{"formula": "Br2 F1 La2 N1", "sg": "#72", "case": "La vacancy (VLa)", "xc": "r2SCAN with HSE06 band edges", "remark": "further charges may be stable", "no. of unpaired electrons for defect charge +3": 0.00, "no. of unpaired electrons for defect charge +2": 1, "no. of unpaired electrons for defect charge -3": 0.00}
{"formula": "Ti3Sn7O20", "sg": "Cmmm", "case": "interstitial Sn", "xc": "r2SCAN with HSE06 band edges", "remark": "further charges may be stable", "no. of unpaired electrons for defect charge +4": 0.00, "no. of unpaired electrons for defect charge +3": 1, "no. of unpaired electrons for defect charge +2": 0.00}
{"formula": "Cd1 Cu1 Ga1 S3", "sg": "#8", "case": "Ga vacancy (VGa)", "xc": "r2SCAN with HSE06 band edges", "remark": "further charges may be stable", "no. of unpaired electrons for defect charge 0": 1, "no. of unpaired electrons for defect charge -2": 1, "no. of unpaired electrons for defect charge -3": 0.00}
{"formula": "B5 Bi3 O12", "sg": "#62", "case": "Si atom occupying a B lattice site (SiB), site 4c at 0.2 0.25 0.99", "xc": "r2SCAN+rVV10 with HSE06 band edges", "no. of unpaired electrons for defect charge +1": 0.00, "no. of unpaired electrons for defect charge 0": 1, "no. of unpaired electrons for defect charge -1": 0.00}
{"formula": "As1 In4 P3", "sg": "#215", "case": "Si atom occupying a P lattice site (SiP)", "xc": "r2SCAN+rVV10 with HSE06 band edges", "no. of unpaired electrons for defect charge 0": 1, "no. of unpaired electrons for defect charge -1": 0.00}
{"formula": "Bi6 O15 P2 Zn1", "sg": "#5", "case": "Li atom occupying a Zn lattice site (LiZn)", "xc": "r2SCAN with HSE06 band edges", "no. of unpaired electrons for defect charge +2": 1, "no. of unpaired electrons for defect charge +1": 0.00, "no. of unpaired electrons for defect charge -1": 0.00}
{"formula": "Cl2 H6 Mg1 N2", "sg": "#12", "case": "H vacancy (VH), site 8j at 0.19 0.4 0.86", "xc": "r2SCAN+rVV10 with HSE06 band edges", "remark": "The perfect crystal gains by a distortion that a defect or a carrier set off in another calculation, so it is probably unstable at 0 K, and these numbers are for the undistorted form", "no. of unpaired electrons for defect charge +1": 0.00, "no. of unpaired electrons for defect charge 0": 1, "no. of unpaired electrons for defect charge -1": 0.00}
{"formula": "Bi2 Ca1 O4", "sg": "#12", "case": "H in an interstitial position (H_i)", "xc": "r2SCAN with HSE06 band edges", "remark": "further charges may be stable", "no. of unpaired electrons for defect charge +1": 0.00, "no. of unpaired electrons for defect charge 0": 1}
{"formula": "beta-Li3TaO4", "sg": "C2/c", "case": "Mn on Li's site, site 8f at 0.18 0.38 0.36", "xc": "r2SCAN with HSE06 band edges", "no. of unpaired electrons for defect charge +3": 3, "no. of unpaired electrons for defect charge +2": 4, "no. of unpaired electrons for defect charge +1": 5, "no. of unpaired electrons for defect charge 0": 4, "no. of unpaired electrons for defect charge -1": 3, "no. of unpaired electrons for defect charge -3": 1}
{"formula": "Ba3 In2 O6", "sg": "#139", "case": "In vacancy (VIn)", "xc": "r2SCAN with HSE06 band edges", "no. of unpaired electrons for defect charge +1": 0.00, "no. of unpaired electrons for defect charge 0": 1, "no. of unpaired electrons for defect charge -1": 0.00, "no. of unpaired electrons for defect charge -2": 1, "no. of unpaired electrons for defect charge -3": 0.00}
{"formula": "Ba2 Bi1 Mg1 Sb1", "sg": "#36", "case": "Ba vacancy (VBa), site 4a at 0 0.03 0", "xc": "r2SCAN+rVV10 with HSE06 band edges", "no. of unpaired electrons for defect charge -1": 1, "no. of unpaired electrons for defect charge -2": 0.00}
{"formula": "Ag1 O4 V1 Zn1", "sg": "#82", "case": "Si atom occupying a vanadium lattice site (Si_V)", "xc": "r2SCAN with HSE06 band edges", "remark": "further charges may be stable", "no. of unpaired electrons for defect charge 0": 1, "no. of unpaired electrons for defect charge -1": 0.00}
{"formula": "S3 Zr1", "sg": "#63", "case": "P atom occupying a S lattice site (PS), site 8g at 0.2 0.91 0.25", "xc": "r2SCAN+rVV10 with HSE06 band edges", "no. of unpaired electrons for defect charge +3": 0.00, "no. of unpaired electrons for defect charge +2": 1, "no. of unpaired electrons for defect charge +1": 0.00, "no. of unpaired electrons for defect charge 0": 1, "no. of unpaired electrons for defect charge -1": 0.00}
{"formula": "Ag1 Ca1 La1 Te3", "sg": "#11", "case": "Ag-on-Ca antisite (AgCa)", "xc": "r2SCAN+rVV10 with HSE06 band edges", "remark": "further charges may be stable", "no. of unpaired electrons for defect charge 0": 1, "no. of unpaired electrons for defect charge -1": 0.00}
{"formula": "Be1 Te1", "sg": "#216", "case": "Mn atom occupying a Be lattice site (MnBe)", "xc": "r2SCAN with HSE06 band edges", "no. of unpaired electrons for defect charge 0": 5}
{"formula": "Ga1 Se2", "sg": "#1", "case": "N atom occupying a Se lattice site (NSe), site 1a at 0.5 0.89 0.24", "xc": "r2SCAN+rVV10 with HSE06 band edges", "remark": "further charges may be stable", "no. of unpaired electrons for defect charge 0": 1, "no. of unpaired electrons for defect charge -1": 0.00}
{"formula": "Ba1 O17 Si5 Y4", "sg": "#11", "case": "K atom occupying a Ba lattice site (KBa)", "xc": "r2SCAN with HSE06 band edges", "remark": "further charges may be stable", "no. of unpaired electrons for defect charge 0": 1, "no. of unpaired electrons for defect charge -1": 0.00}
{"formula": "Ba1 O8 P2 Pd1", "sg": "#12", "case": "native Pd interstitial (Pd_i)", "xc": "r2SCAN with HSE06 band edges", "remark": "further charges may be stable", "no. of unpaired electrons for defect charge +1": 1, "no. of unpaired electrons for defect charge 0": 0.00}
{"formula": "BeSnAsP", "sg": "I212121", "case": "O on P's site", "xc": "r2SCAN with HSE06 band edges", "remark": "further charges may be stable", "no. of unpaired electrons for defect charge +1": 0.00, "no. of unpaired electrons for defect charge -1": 0.00, "no. of unpaired electrons for defect charge -2": 1}
{"formula": "PbC12N4H10Br2", "sg": "#2", "case": "S atom occupying a N lattice site (SN), site 2i at 0.49 0.56 0.47", "xc": "r2SCAN+rVV10 with HSE06 band edges", "remark": "further charges may be stable", "no. of unpaired electrons for defect charge +1": 0.00, "no. of unpaired electrons for defect charge 0": 1}
{"formula": "PdSeO3", "sg": "C2/m", "case": "interstitial Cu", "xc": "r2SCAN+rVV10 with HSE06 band edges", "remark": "further charges may be stable", "no. of unpaired electrons for defect charge +1": 0.00, "no. of unpaired electrons for defect charge 0": 1}
{"formula": "Li8 Nb7 O24 Ta1", "sg": "#146", "case": "F atom occupying an O lattice site (FO), site 9b at 0.02 0.67 0.22", "xc": "r2SCAN with HSE06 band edges", "remark": "further charges may be stable", "no. of unpaired electrons for defect charge +1": 0.00, "no. of unpaired electrons for defect charge 0": 1}
{"formula": "Cl4 Er1 H2 Pr1", "sg": "#187", "case": "H vacancy (VH), site 1f at 2/3 1/3 0.5", "xc": "r2SCAN+rVV10 with HSE06 band edges", "remark": "further charges may be stable", "no. of unpaired electrons for defect charge +1": 0.00, "no. of unpaired electrons for defect charge 0": 1, "no. of unpaired electrons for defect charge -1": 0.00}
{"formula": "Ca2(C2O4)Cl2·2H2O", "sg": "#12", "case": "N atom occupying an O lattice site (NO), site 8j at 0.11 0.32 0.99", "xc": "r2SCAN with HSE06 band edges", "no. of unpaired electrons for defect charge +1": 0.00, "no. of unpaired electrons for defect charge 0": 1, "no. of unpaired electrons for defect charge -1": 0.00}